DFT results

According to r2SCAN+rVV10, triclinic C₂₄H₃₀S₂Se₄ [#2] has a hole effective mass mh* at 10° to the [101] axis of 0.92 mₑ, a hole effective mass mh* at 19° to the [101̄] axis of 1.8 mₑ and a hole effective mass mh* at 6° from [010] of 4.9 mₑ. According to r2SCAN+U, monoclinic Mn₄Y₃CaO₁₂ [#6] (calculated at 300 K) (remark: metallic, and in good metals electrons carry most of the heat; the lattice part leaves out scattering by electrons, so may be too high) has a κ_lat (a axis) of 4.8 W m⁻¹ K⁻¹, a lattice thermal conductivity κl in the b direction of 5.3 W m⁻¹ K⁻¹ and a LTC along the c-axis of 4.4 W m⁻¹ K⁻¹. At the HSE06 level, orthorhombic ZnCdMg₁₄O₁₆ [#47] shows a calculated band gap with SOC of 4.10 eV. According to r2SCAN+rVV10, rhombohedral Pu₃ScK₄S₈ [#166] has a DOS effective mass md* of the conduction band of 17 mₑ, a conduction band effective density of states Nc at 300 K of 1.7e+21 cm^-3, an energy separation to the next conduction band of the same spin of 0.00 eV, an absolute energy difference between the majority- and minority-spin conduction band edges of 0.48 eV, a valence band DOS mass of 15 mₑ and a Nv at 300 K of 1.4e+21 cm^-3. At the r2SCAN with HSE06 band edges level, a Fᵢ center in monoclinic AlSrF₅ [#14] (at the chemical potential limit most favorable to the defect) shows a defect formation energy of the +1 charge state for EF at the valence band edge of 0.89 eV, a defect formation energy of the 0 charge state for EF at the valence band edge of 1.68 eV and a defect formation energy of the -1 charge state for EF at the valence band edge of 4.70 eV. According to r2SCAN+rVV10, monoclinic PaLi₂K₂Te₄ [#12] has an electric field gradient Vzz at K of -0.43 ×10²¹ V/m², a η of the EFG at K of 0.29, an absolute value of the nuclear quadrupole coupling constant of potassium of 0.630 MHz, a highest-frequency K NQR line of 0.319 MHz, an electric field gradient Vzz at Li of -0.026 ×10²¹ V/m² and a η of the EFG at Li of 0.78. According to r2SCAN+U shifted to the HSE06 gap, Rb2UBr4F2 [C2/m] has a n (λ = 589 nm, E at 46° to c) of 1.64, a refractive index at 589 nm for light polarized at 36° to a of 1.74 and a refractive index at 589 nm for light polarized along b of 1.76. According to r2SCAN shifted to the HSE06 gap, Pb3V2O8 [P21/c] has a refractive index at 589 nm for light polarized at 13° to a of 2.27, a refractive index at 589 nm for light polarized along b of 2.29 and a n (λ = 589 nm, E at 37° to c) of 2.38. According to SOGGA, rhombohedral UTlF₆ [#148] has a net magnetization of 0.12 Bohr magnetons per atom. At the LDA (VWN) level, tetragonal Ni₄W [#139] (at the lattice parameters of WRh₄) shows a net magnetization of 0.29 Bohr magnetons per atom. According to r2SCAN, hexagonal Y₁₀Ge₃As₃ [#189] has a net magnetization of 0.00 Bohr magnetons per atom. According to r2SCAN, monoclinic AuMg₃Sr [#11] has an elastic constant C44 of 5.3 GPa, an elastic constant C55 of 19.9 GPa, an elastic constant C66 of 11.0 GPa, an elastic constant C15 of -0.9 GPa, an elastic constant C25 of 3.6 GPa and an elastic constant C35 of -3.1 GPa. According to r2SCAN, trigonal Ag₄La₂Ca₃ [#164] has an average partial charge on calcium by Bader partitioning of 1.25 e, an average partial charge on lanthanum by Bader partitioning of 1.12 e and an average partial charge on silver by Bader partitioning of -1.50 e. According to r2SCAN + SOC, electrons in monoclinic Bi₅LaO₉ [#8] has a thermopower at 900 K for a doping level of 1e+18 cm⁻³ of -681 uV/K, a thermopower at 900 K for a doping level of 1e+19 cm⁻³ of -483 uV/K, a thermopower at 900 K for a doping level of 1e+20 cm⁻³ of -286 uV/K and a thermopower at 900 K for a doping level of 1e+21 cm⁻³ of -104 uV/K. According to PBEsol, hexagonal Cu₄SmLaMg₂ [#187] (uniaxial [0001] strain of +1%) has a spin polarization near the Fermi level of 65.35 %, a max. atomic spin moment ms of 5.513 Bohr magnetons, a strain energy of 0.106 meV atom⁻¹ and a uniaxial stress σ (positive in tension) of 0.182 GPa. According to PBEsol, tetragonal SnHfSc [#129] has a lowest optical phonon frequency at Γ (imaginary shown as negative) of 85.66 cm⁻¹, a phonon-induced electrical resistivity parallel to the basal plane at 300 K of 32.11 uOhm cm, a phonon-induced electrical resistivity in the c direction at 300 K of 109.9 uOhm cm, an electron-phonon coupling constant λ of 0.345 and an electron mean free path (EMFP) at 300 K of 5.020 nm. At the r2SCAN level, monoclinic Pt₂Pd₅La₄ [#10] shows a real part ε1 of the complex permittivity for 633 nm light of 5.7 and an optical dielectric constant (imaginary part, 633 nm) of 14. According to r2SCAN, trigonal Pt₂Rh [#164] has a near-Fermi-level density of states (DOS, window half-width ≈ 0.2 eV) of 1.758 states/eV per atom, a ⟨vF⟩ of 3.688 10⁵ m/s, an isotropic shear modulus μ (Hill approximation) of 89.64 GPa, a VRH-averaged elastic modulus E of 242.6 GPa, an elastic stiffness constant C11 of 397.9 GPa and an elastic stiffness constant C12 of 224.3 GPa. According to HSE06, monoclinic KAc₂IrO₈ [#10] has a size of the largest magnetic moment inside any iridium atomic sphere of 0.75 Bohr magnetons and a size of the largest magnetic moment inside any oxygen atomic sphere of 0.28 Bohr magnetons. According to PBEsol, rhombohedral SnZnSc₂O₆ [#146] (uniaxial [0001] strain of +2%) has a calculated band gap of 3.01 eV. According to HSE06, a Va_O center in triclinic WCu₂O₄ [#2] (Wyck. 2i, x/a = 0.49, y/b = 0.45, z/c = 0.66) (remark: further charges may be stable) has a (+/0) CTL above the VBM of 1.03 eV and a (+/0) CTL below the CBM of 1.31 eV. According to r2SCAN, β′-Mo₃Gd₂O₁₂ (remark: the magnetic order is undecided) has a max. atomic moment of 6.86 Bohr magnetons, a spontaneous magnetization of 0.00 T and a FM stabilisation energy against the most favourable competing order of 0.0 meV per magnetic atom. According to r2SCAN+U, orthorhombic Ho₈Cr₇O₃₂P [#23] has a volume of 12.8 Å³ per atom. According to r2SCAN, cubic Pd₃SrB [#221] has a λ at the reflectance dip of 400 nm and a dip reflectivity R_dip of 31 %. At the r2SCAN level, trigonal AgIrSr₆ [#163] shows a heat of formation of -0.17 eV per atom. According to PBEsol, the (011) surface of TaReNiB2 [Imm2] (no spin) has a surface energy γ of 3.69 J/m^2. At the r2SCAN+rVV10 level, rhombohedral In₂ErKI₆ [#146] shows a distance between the nearest erbium and iodine atoms of 2.98 Å, a distance between the nearest potassium and iodine atoms of 3.38 Å and a distance between the nearest indium and iodine atoms of 3.43 Å. At the r2SCAN level, tetragonal NiZr₅ [#123] shows a real part ε1 of the complex permittivity for 633 nm light of -5.9 and an optical dielectric constant (imaginary part, 633 nm) of 19. At the HSE06 level, IrB2 [Pmmn] shows a net magnetization of 0.00 Bohr magnetons per atom. At the r2SCAN+rVV10 level, monoclinic Cs₂SbHCl₆ [#8] shows a calculated smallest direct gap of 3.64 eV and a calculated band gap with SOC of 3.25 eV. At the r2SCAN level, tetragonal Al₂IrNiCo₂Fe₂ [#115] shows an unscreened Drude plasma energy of 5.18 eV, a lowest unscreened intraband plasma energy over electric-field directions of 4.74 eV, a lowest bulk plasmon energy of 18.46 eV, a solar absorptivity of the opaque material of 42 %, a luminous transmittance of a 10 nm thick film of 17 % and a hyperbolic spectral bandwidth Δ(ħω) of 0.00 eV. According to r2SCAN, orthorhombic In₅PtPdSr [#44] has a calculated band gap with SOC of 0.00 eV.